DFT results

compound & symmetry & system & method & remark & result & expt. \\
\hline
Zn$_3$CuLa$_2$Ge$_4$ & P-4m2 & - & DFT (r2SCAN) & - & E_above_hull 22 meV per atom; cohesion energy 3.70 eV/atom; DOS at the Fermi level 0.21 per eV per atom; band-structure Sommerfeld coefficient γ$_{band}$ 5.0 mJ/(mol K²); density ρ 7.11 g cm⁻³ & - \\
AgCu$_4$Sm & F-43m & - & DFT (r2SCAN) & - & DOS at the Fermi level 0.48 per eV per atom; band-structure Sommerfeld coefficient γ$_{band}$ 6.72 mJ/(mol K²); density ρ 9.36 g cm⁻³ & - \\
MgSr$_2$Ge$_2$O$_7$ melilite & - & - & DFT (r2SCAN) & - & heat capacity at 50 K and constant volume 48 J/(mol K); heat capacity at 100 K and constant volume 110 J/(mol K); heat capacity at 200 K and constant volume 186 J/(mol K); heat capacity at 298 K and constant volume 227 J/(mol K); heat capacity at 600 K and constant volume 275 J/(mol K); heat capacity at 1000 K and constant volume 290 J/(mol K) & - \\
TaMnLaSrO$_6$ & Pc & - & r²SCAN+U & - & vibrational entropy at 50 K 19 J/(mol K); vibrational entropy at 100 K 66 J/(mol K); vibrational entropy at 200 K 159 J/(mol K); vibrational entropy at 298 K 234 J/(mol K); vibrational entropy at 600 K 390 J/(mol K); vibrational entropy at 1000 K 513 J/(mol K) & - \\
B27 titanium monosilicide (TiSi) & - & shear strain of +3% between the [010] and [001] directions & PBEsol+DMFT & - & Sommerfeld constant 1.336 mJ/(mol K²) & - \\
HfY$_4$N$_5$ & I4 & - & r²SCAN, harmonic & - & r2SCAN vibrational entropy at 298 K 211 J/(mol K); highest Γ-point phonon frequency without LO-TO splitting (r2SCAN) 509 cm-1; largest imaginary phonon frequency (r2SCAN, given as negative, 0 if none) 0 cm-1; r2SCAN wavenumber of the lowest Γ-point optical phonon (negative when imaginary) 47 cm-1; average phonon frequency (r2SCAN) 308 cm-1; zero-point energy (r2SCAN) 57.2 meV per atom & - \\
Zr$_6$PtBr$_{15}$ & Im-3m & - & r²SCAN+rVV10 & - & E_above_hull 7 meV per atom; cohesion energy 4.46 eV/atom; DOS at the Fermi level 0.49 per eV per atom; band-structure Sommerfeld coefficient γ$_{band}$ 25.3 mJ/(mol K²); density ρ 5.15 g cm⁻³; formation energy per atom including spin-orbit coupling -1.542 eV/atom & - \\
Ta5As4 & I4/m & - & DFT (r2SCAN) & - & vibrational entropy at 50 K 24.3 J/(mol K); vibrational entropy at 100 K 94.5 J/(mol K); vibrational entropy at 200 K 215.1 J/(mol K); vibrational entropy at 298 K 297.0 J/(mol K); vibrational entropy at 600 K 449.1 J/(mol K); vibrational entropy at 1000 K 563.4 J/(mol K) & - \\
Ga$_2$CoNb & P4/mmm & - & DFT (r2SCAN) & - & E_above_hull 91 meV per atom; cohesion energy 4.46 eV/atom; DOS at the Fermi level 0.32 per eV per atom; band-structure Sommerfeld coefficient γ$_{band}$ 3.00 mJ/(mol K²); density ρ 8.66 g cm⁻³ & - \\
(001) Ni$_3$V$_2$ surface & Cmcm & t$_{film}$ = 8.2 Å & PBEsol+DMFT & - & Sommerfeld constant 29.035 mJ/(mol K²) & - \\
Na$_3$La$_9$O$_{27}$B$_8$ & P-62m & - & DFT (r2SCAN) & - & heat capacity at 50 K and constant volume 150 J/(mol K); heat capacity at 100 K and constant volume 409 J/(mol K); heat capacity at 200 K and constant volume 682 J/(mol K); heat capacity at 298 K and constant volume 822 J/(mol K); heat capacity at 600 K and constant volume 1029 J/(mol K); heat capacity at 1000 K and constant volume 1109 J/(mol K) & - \\
Ni$_2$LaMgP$_2$ & P-3m1 & under biaxial strain of -1.5% in the (11-20) plane, other dimensions fixed & PBEsol+DMFT & - & Sommerfeld constant 7.620 mJ/(mol K²) & - \\
Sc2SiS & Cmcm & - & DFT (r2SCAN) & - & E_above_hull 0.0 meV per atom; cohesion energy 5.42 eV/atom; DOS at the Fermi level 0.44 per eV per atom; band-structure Sommerfeld coefficient γ$_{band}$ 4.16 mJ/(mol K²); density ρ 3.48 g cm⁻³ & - \\
Ga$_9$Fe$_2$Ca & P6/mmm & - & DFT (r2SCAN) & - & E_above_hull 55 meV per atom; cohesion energy 3.26 eV/atom; DOS at the Fermi level 0.16 per eV per atom; band-structure Sommerfeld coefficient γ$_{band}$ 4.4 mJ/(mol K²); density ρ 6.42 g cm⁻³ & - \\
CuCd2GaTe4 & I-42m & - & r²SCAN+rVV10 & - & vibrational entropy at 50 K 68.0 J/(mol K); vibrational entropy at 100 K 155.2 J/(mol K); vibrational entropy at 200 K 275.2 J/(mol K); vibrational entropy at 298 K 351.2 J/(mol K); vibrational entropy at 600 K 488.0 J/(mol K); vibrational entropy at 1000 K 589.6 J/(mol K) & - \\
Mn$_4$RbO$_8$ & C2/m & - & r²SCAN+U & - & E_above_hull 3 meV per atom; DOS at the Fermi level 0.25 per eV per atom; band-structure Sommerfeld coefficient γ$_{band}$ 7.8 mJ/(mol K²); density ρ 5.02 g cm⁻³ & - \\
PdCaF$_4$ & I4/mcm & - & DFT (r2SCAN) & - & vibrational entropy at 50 K 9.0 J/(mol K); vibrational entropy at 100 K 37.2 J/(mol K); vibrational entropy at 200 K 97.2 J/(mol K); vibrational entropy at 298 K 144.6 J/(mol K); vibrational entropy at 600 K 240.6 J/(mol K); vibrational entropy at 1000 K 315.0 J/(mol K) & - \\
amorphous Ta66Bi14La12Zr8 oxide & - & - & r²SCAN+rVV10 & a learned potential made the glass & vibrational entropy (300 K) 2.63 k_B per atom; zero-point energy 67.0 meV per atom & - \\
Hf$_2$N$_2$S & P-3m1 & - & DFT (PBEsol) & - & 298.15 K entropy 109.30 J/(mol K) & - \\
Zr2Cu2P3 & C2/m & - & DFT (r2SCAN) & - & E_above_hull 79 meV per atom; cohesion energy 5.11 eV/atom; DOS at the Fermi level 0.34 per eV per atom; band-structure Sommerfeld coefficient γ$_{band}$ 5.67 mJ/(mol K²); density ρ 6.01 g cm⁻³ & - \\
type-IV clathrate Si & P6/mmm & - & DFT (r2SCAN) & - & heat capacity at 50 K and constant volume 2.3 J/(mol K); heat capacity at 100 K and constant volume 7.6 J/(mol K); heat capacity at 200 K and constant volume 16.0 J/(mol K); heat capacity at 298 K and constant volume 20.0 J/(mol K); heat capacity at 600 K and constant volume 23.5 J/(mol K); heat capacity at 1000 K and constant volume 24.4 J/(mol K) & Si (cubic, Fd-3m): heat capacity 19.7 J/(mol K) (300 K) \\
Sn$_2$AlMgBa & I-4m2 & - & DFT (r2SCAN) & - & E_above_hull 51 meV per atom; cohesion energy 3.22 eV/atom; DOS at the Fermi level 0.41 per eV per atom; band-structure Sommerfeld coefficient γ$_{band}$ 4.85 mJ/(mol K²); density ρ 4.97 g cm⁻³; formation energy per atom including spin-orbit coupling -0.450 eV/atom & - \\
RuPd$_2$O$_6$ & P4$_2$/mnm & - & DFT (r2SCAN) & - & E_above_hull 7 meV per atom; cohesion energy 4.21 eV/atom; DOS at the Fermi level 0.43 per eV per atom; band-structure Sommerfeld coefficient γ$_{band}$ 9.18 mJ/(mol K²); density ρ 7.08 g cm⁻³ & - \\
NiCo$_3$RhNb & R3m & - & PBEsol+DMFT & - & Sommerfeld constant 69.48 mJ/(mol K²) & - \\